DFT results

## BaHfSi3O9 in P-6c2, N_O, on the crystallographic 6k site with (x, y, z) = (0.42, 0.28, 0.25)
r²SCAN with HSE06 band edges results
remark: further charges may be stable
zero-phonon line energy E_ZPL for capture of an electron by the defect with charge 0: 3.90 eV
relaxation energy for electron capture in charge state 0: 1.40 eV
average vibrational quantum for electron capture by a centre of charge 0: 85 meV
classical barrier height Eb for radiationless electron capture at defect charge 0: 1.11 eV
PL peak position for radiative electron capture by the 0 charge state: 2.50 eV
luminescence band width at 300 K for capture of an electron by the defect with charge 0: 0.84 eV

## AgSbF6 (silver hexafluoroantimonate(V)) in Ia-3, S_F
r²SCAN with HSE06 band edges results
remark: further charges may be stable
zero-phonon line for hole capture in charge state -1: 2.26 eV

## MoO3 in Pna21, Ta on Mo's site
r²SCAN with HSE06 band edges results
zero-phonon line energy E_ZPL for capture of an electron by the defect with charge 0: 2.18 eV
relaxation energy for electron capture in charge state 0: 0.89 eV
average vibrational quantum for electron capture by a centre of charge 0: 68 meV
lower-bound Huang-Rhys factor for capture of an electron by the defect with charge 0: 13.2
classical barrier height Eb for radiationless electron capture at defect charge 0: 0.46 eV
PL peak position for radiative electron capture by the 0 charge state: 1.28 eV

## Ca2SiSe4 in Pnma, F_Se, 4c lattice site at (0.41, 0.25, 0.25) in reduced coordinates
r²SCAN+rVV10 with HSE06 band edges results
remark: further charges may be stable
zero-phonon line for hole capture in charge state -1: 1.94 eV
Franck–Condon relaxation energy on hole trapping by the -1 charge state: 0.84 eV
mean energy of the phonons coupled to hole capture by a centre of charge -1: 31 meV
lower bound on the Huang–Rhys factor S for hole capture in charge state -1: 27.3
classical barrier ΔEb for non-radiative hole capture in the -1 charge state: 0.35 eV
luminescence band maximum for radiative capture of a hole by the defect with charge -1: 1.09 eV

## ordered TiPtSn0.5Si0.5 in Pm, V_Si, at (0.25, 0, 0.24), Wyckoff 1a
r²SCAN with HSE06 band edges results
remark: further charges may be stable
zero-phonon line energy E_ZPL for capture of an electron by the defect with charge 0: 0.77 eV
relaxation energy for electron capture in charge state 0: 0.11 eV
average vibrational quantum for electron capture by a centre of charge 0: 27 meV
lower-bound Huang-Rhys factor for capture of an electron by the defect with charge 0: 4.0
classical barrier height Eb for radiationless electron capture at defect charge 0: 1.04 eV
PL peak position for radiative electron capture by the 0 charge state: 0.67 eV

## Sr2CaP2 in Ibam, Cr_Ca
r²SCAN+rVV10 with HSE06 band edges results
zero-phonon line for hole capture in charge state -1: 1.15 eV
Franck–Condon relaxation energy on hole trapping by the -1 charge state: 0.37 eV
mean energy of the phonons coupled to hole capture by a centre of charge -1: 25 meV
lower bound on the Huang–Rhys factor S for hole capture in charge state -1: 14.8
classical barrier ΔEb for non-radiative hole capture in the -1 charge state: 0.42 eV
luminescence band maximum for radiative capture of a hole by the defect with charge -1: 0.78 eV

## CsAgO in I4/mmm, C_O
r²SCAN+rVV10 with HSE06 band edges results
zero-phonon line for hole capture in charge state 0: 1.76 eV
Franck–Condon relaxation energy on hole trapping by the 0 charge state: 0.36 eV
mean energy of the phonons coupled to hole capture by a centre of charge 0: 84 meV
classical barrier ΔEb for non-radiative hole capture in the 0 charge state: 1.36 eV
luminescence band maximum for radiative capture of a hole by the defect with charge 0: 1.40 eV
spectral width of the emission at T = 300 K (h⁺ capture, initial q = 0): 0.43 eV

## 4H-SiC in P63mc, Be on C's site, site 2a at 0 0 0.19
r²SCAN with HSE06 band edges results
remark: further charges may be stable
zero-phonon line for hole capture in charge state -1: 1.82 eV
Franck–Condon relaxation energy on hole trapping by the -1 charge state: 0.37 eV
mean energy of the phonons coupled to hole capture by a centre of charge -1: 79 meV
lower bound on the Huang–Rhys factor S for hole capture in charge state -1: 4.7
classical barrier ΔEb for non-radiative hole capture in the -1 charge state: 1.42 eV
luminescence band maximum for radiative capture of a hole by the defect with charge -1: 1.45 eV

## Zn4P6ON12 in I-43m, O_i
r²SCAN with HSE06 band edges results
zero-phonon line for hole capture in charge state -1: 2.82 eV
Franck–Condon relaxation energy on hole trapping by the -1 charge state: 2.33 eV
mean energy of the phonons coupled to hole capture by a centre of charge -1: 16 meV
lower bound on the Huang–Rhys factor S for hole capture in charge state -1: 142.3
classical barrier ΔEb for non-radiative hole capture in the -1 charge state: 0.03 eV

## SnNb2O6 in C2/c, In on Sn's site
r²SCAN with HSE06 band edges results
zero-phonon line for hole capture in charge state -1: 1.34 eV
Franck–Condon relaxation energy on hole trapping by the -1 charge state: 0.70 eV
mean energy of the phonons coupled to hole capture by a centre of charge -1: 44 meV
lower bound on the Huang–Rhys factor S for hole capture in charge state -1: 16.0
classical barrier ΔEb for non-radiative hole capture in the -1 charge state: 0.14 eV
luminescence band maximum for radiative capture of a hole by the defect with charge -1: 0.64 eV

## CaSe2O5 (calcium diselenite) in Pbca, Ca_i
r²SCAN with HSE06 band edges results
remark: further charges may be stable
zero-phonon line for hole capture in charge state 0: 2.58 eV
Franck–Condon relaxation energy on hole trapping by the 0 charge state: 1.61 eV
mean energy of the phonons coupled to hole capture by a centre of charge 0: 34 meV
classical barrier ΔEb for non-radiative hole capture in the 0 charge state: 0.15 eV
luminescence band maximum for radiative capture of a hole by the defect with charge 0: 0.98 eV
spectral width of the emission at T = 300 K (h⁺ capture, initial q = 0): 0.72 eV

## cristobalite-like germanium diselenide in I-42d, N_Se
r²SCAN+rVV10 with HSE06 band edges results
remark: further charges may be stable
zero-phonon line energy E_ZPL for capture of an electron by the defect with charge 0: 1.82 eV
relaxation energy for electron capture in charge state 0: 0.38 eV
average vibrational quantum for electron capture by a centre of charge 0: 34 meV
lower-bound Huang-Rhys factor for capture of an electron by the defect with charge 0: 11.2
classical barrier height Eb for radiationless electron capture at defect charge 0: 1.36 eV
PL peak position for radiative electron capture by the 0 charge state: 1.44 eV

## ordered Cd0.5Zn0.5S in Pmc21, vanadium at the Zn position
r²SCAN with HSE06 band edges results
zero-phonon line for hole capture in charge state 0: 1.91 eV
Franck–Condon relaxation energy on hole trapping by the 0 charge state: 0.48 eV
mean energy of the phonons coupled to hole capture by a centre of charge 0: 33 meV
lower bound on the Huang–Rhys factor S for hole capture in charge state 0: 14.5
classical barrier ΔEb for non-radiative hole capture in the 0 charge state: 1.06 eV
luminescence band maximum for radiative capture of a hole by the defect with charge 0: 1.43 eV

## ordered Sc0.25Al0.75N in Cm, Mg_Al, at (0.24, 0, 0.9), Wyckoff 2a
r²SCAN with HSE06 band edges results
zero-phonon line energy E_ZPL for capture of an electron by the defect with charge 0: 3.93 eV
relaxation energy for electron capture in charge state 0: 0.42 eV
average vibrational quantum for electron capture by a centre of charge 0: 74 meV
lower-bound Huang-Rhys factor for capture of an electron by the defect with charge 0: 5.7
classical barrier height Eb for radiationless electron capture at defect charge 0: 7.31 eV
PL peak position for radiative electron capture by the 0 charge state: 3.51 eV

## DyBi2O4I in P4/mmm, V_Bi
r²SCAN with HSE06 band edges results
remark: further charges may be stable
zero-phonon line energy E_ZPL for capture of an electron by the defect with charge -2: 1.65 eV
relaxation energy for electron capture in charge state -2: 0.93 eV
average vibrational quantum for electron capture by a centre of charge -2: 43 meV
lower-bound Huang-Rhys factor for capture of an electron by the defect with charge -2: 21.7
classical barrier height Eb for radiationless electron capture at defect charge -2: 0.14 eV
PL peak position for radiative electron capture by the -2 charge state: 0.71 eV

## Na3Tm2InSe6 in C2/m, Sn_In
r²SCAN+rVV10 with HSE06 band edges results
zero-phonon line for hole capture in charge state 0: 1.13 eV
Franck–Condon relaxation energy on hole trapping by the 0 charge state: 0.39 eV
mean energy of the phonons coupled to hole capture by a centre of charge 0: 20 meV
lower bound on the Huang–Rhys factor S for hole capture in charge state 0: 19.9
classical barrier ΔEb for non-radiative hole capture in the 0 charge state: 0.36 eV
luminescence band maximum for radiative capture of a hole by the defect with charge 0: 0.75 eV

## 2H-tungsten diselenide, Ir_W
r²SCAN+rVV10 with HSE06 band edges results
remark: further charges may be stable
zero-phonon line energy E_ZPL for capture of an electron by the defect with charge +1: 0.82 eV
relaxation energy for electron capture in charge state +1: 0.09 eV
average vibrational quantum for electron capture by a centre of charge +1: 18 meV
lower-bound Huang-Rhys factor for capture of an electron by the defect with charge +1: 5.1
classical barrier height Eb for radiationless electron capture at defect charge +1: 1.47 eV
PL peak position for radiative electron capture by the +1 charge state: 0.73 eV

## ZnInGaO4 in R3m, interstitial O
DD-RSH-CAM results
zero-phonon line energy E_ZPL for capture of an electron by the defect with charge +1: 2.28 eV
relaxation energy for electron capture in charge state +1: 1.64 eV
average vibrational quantum for electron capture by a centre of charge +1: 107 meV
lower-bound Huang-Rhys factor for capture of an electron by the defect with charge +1: 15.3
classical barrier height Eb for radiationless electron capture at defect charge +1: 0.06 eV

## half-Heusler ZrRhSb, V_Sb
r²SCAN with HSE06 band edges results
zero-phonon line for hole capture in charge state -1: 0.81 eV
Franck–Condon relaxation energy on hole trapping by the -1 charge state: 0.09 eV
luminescence band maximum for radiative capture of a hole by the defect with charge -1: 0.72 eV
spectral width of the emission at T = 300 K (h⁺ capture, initial q = -1): 0.16 eV

## TiSi2O6 in C2/c, P_Si
r²SCAN with HSE06 band edges results
zero-phonon line for hole capture in charge state 0: 4.22 eV
Franck–Condon relaxation energy on hole trapping by the 0 charge state: 0.55 eV
mean energy of the phonons coupled to hole capture by a centre of charge 0: 99 meV
lower bound on the Huang–Rhys factor S for hole capture in charge state 0: 5.6
classical barrier ΔEb for non-radiative hole capture in the 0 charge state: 6.09 eV
luminescence band maximum for radiative capture of a hole by the defect with charge 0: 3.67 eV

## β-gallium(III) oxide, S_O, Wyckoff position 4i (0.16, 0, 0.61)
r²SCAN with HSE06 band edges results
remark: further charges may be stable
zero-phonon line energy E_ZPL for capture of an electron by the defect with charge +2: 2.48 eV
relaxation energy for electron capture in charge state +2: 2.39 eV
average vibrational quantum for electron capture by a centre of charge +2: 34 meV
lower-bound Huang-Rhys factor for capture of an electron by the defect with charge +2: 69.8
classical barrier height Eb for radiationless electron capture at defect charge +2: 0.00 eV

## BaSi6N8 in Imm2, N vacancy, site 4c at 0.22 0 0.54
r²SCAN with HSE06 band edges results
zero-phonon line for hole capture in charge state 0: 3.34 eV
Franck–Condon relaxation energy on hole trapping by the 0 charge state: 0.74 eV
mean energy of the phonons coupled to hole capture by a centre of charge 0: 79 meV
lower bound on the Huang–Rhys factor S for hole capture in charge state 0: 9.3
classical barrier ΔEb for non-radiative hole capture in the 0 charge state: 2.29 eV
luminescence band maximum for radiative capture of a hole by the defect with charge 0: 2.60 eV

## Ba2Sn3O8 in C2/m, Al on Sn's site, site 2a at 0 0 0
r²SCAN with HSE06 band edges results
zero-phonon line energy E_ZPL for capture of an electron by the defect with charge 0: 2.06 eV
relaxation energy for electron capture in charge state 0: 1.24 eV
average vibrational quantum for electron capture by a centre of charge 0: 61 meV
lower-bound Huang-Rhys factor for capture of an electron by the defect with charge 0: 20.4
classical barrier height Eb for radiationless electron capture at defect charge 0: 0.14 eV
PL peak position for radiative electron capture by the 0 charge state: 0.83 eV

## titanite-type CaAlTaO5, V_Al
r²SCAN with HSE06 band edges results
zero-phonon line energy E_ZPL for capture of an electron by the defect with charge -2: 3.58 eV
relaxation energy for electron capture in charge state -2: 1.62 eV
average vibrational quantum for electron capture by a centre of charge -2: 57 meV
lower-bound Huang-Rhys factor for capture of an electron by the defect with charge -2: 28.6
classical barrier height Eb for radiationless electron capture at defect charge -2: 0.59 eV
PL peak position for radiative electron capture by the -2 charge state: 1.96 eV

## Be2PN3 in Cmc21, O_N, 8b (0.16, 0.17, 0.38)
r²SCAN with HSE06 band edges results
remark: further charges may be stable
zero-phonon line for hole capture in charge state -1: 4.59 eV
Franck–Condon relaxation energy on hole trapping by the -1 charge state: 1.41 eV
mean energy of the phonons coupled to hole capture by a centre of charge -1: 83 meV
lower bound on the Huang–Rhys factor S for hole capture in charge state -1: 16.9
classical barrier ΔEb for non-radiative hole capture in the -1 charge state: 1.81 eV
luminescence band maximum for radiative capture of a hole by the defect with charge -1: 3.19 eV

## Ca2Hf7O16 in R-3, V_O, 6c lattice site at (0, 0, 0.43) in reduced coordinates
r²SCAN with HSE06 band edges results
remark: further charges may be stable
zero-phonon line for hole capture in charge state 0: 3.93 eV
Franck–Condon relaxation energy on hole trapping by the 0 charge state: 1.18 eV
mean energy of the phonons coupled to hole capture by a centre of charge 0: 49 meV
lower bound on the Huang–Rhys factor S for hole capture in charge state 0: 24.2
luminescence band maximum for radiative capture of a hole by the defect with charge 0: 2.75 eV

## cubic silicon nitride, Si_i
r²SCAN with HSE06 band edges results
zero-phonon line for hole capture in charge state +3: 2.47 eV
Franck–Condon relaxation energy on hole trapping by the +3 charge state: 1.90 eV

## SrMg3TiN4 in I41/a, Ho_Sr
r²SCAN with HSE06 band edges results
remark: further charges may be stable
zero-phonon line for hole capture in charge state 0: 3.01 eV
Franck–Condon relaxation energy on hole trapping by the 0 charge state: 0.45 eV
mean energy of the phonons coupled to hole capture by a centre of charge 0: 49 meV
lower bound on the Huang–Rhys factor S for hole capture in charge state 0: 9.3
classical barrier ΔEb for non-radiative hole capture in the 0 charge state: 3.61 eV
luminescence band maximum for radiative capture of a hole by the defect with charge 0: 2.56 eV

## Sr3GeO5 in P4/ncc, Eu_Sr, Wyckoff position 8f (0.06, 0.94, 0.25)
r²SCAN with HSE06 band edges results
zero-phonon line for hole capture in charge state 0: 2.66 eV

## ordered Cd0.5Zn0.5Se in I-42d, Se_Cd
r²SCAN+rVV10 with HSE06 band edges results
zero-phonon line energy E_ZPL for capture of an electron by the defect with charge +1: 1.42 eV
relaxation energy for electron capture in charge state +1: 0.50 eV
average vibrational quantum for electron capture by a centre of charge +1: 19 meV
lower-bound Huang-Rhys factor for capture of an electron by the defect with charge +1: 25.9
classical barrier height Eb for radiationless electron capture at defect charge +1: 0.42 eV
PL peak position for radiative electron capture by the +1 charge state: 0.92 eV

## Bi2Mg4O9 in P-3c1, Bi_Mg, Wyckoff position 4d (1/3, 2/3, 0.02)
r²SCAN with HSE06 band edges results
remark: further charges may be stable
zero-phonon line for hole capture in charge state +2: 1.60 eV
Franck–Condon relaxation energy on hole trapping by the +2 charge state: 0.68 eV
mean energy of the phonons coupled to hole capture by a centre of charge +2: 62 meV
lower bound on the Huang–Rhys factor S for hole capture in charge state +2: 11.0

## Na6CdCl8 in Fm-3m, H_i
r²SCAN with HSE06 band edges results
zero-phonon line for hole capture in charge state 0: 3.29 eV
Franck–Condon relaxation energy on hole trapping by the 0 charge state: 2.41 eV
mean energy of the phonons coupled to hole capture by a centre of charge 0: 96 meV
classical barrier ΔEb for non-radiative hole capture in the 0 charge state: 0.08 eV